DFT results

TlBiGe3Te5 (space group R3m) by HSE06 => calculated lowest direct bandgap 0.32 eV
Ba2Pd4GaSn (space group Pmm2) by r2SCAN+rVV10 => crystallographic density D_x 7.59 g/cc, cohesive energy 4.32 eV per atom, electronic DOS g(E_F) 0.372 per eV per atom
cubic MgCr₂Te₄ (space group Fd3̄m) by r2SCAN fit to orders, Monte Carlo => Curie temperature from energy mapping 178 K
tetragonal NaLi₂VO₄ (space group I4̄2m) by r2SCAN => net magnetic moment μ 0.0 μB per atom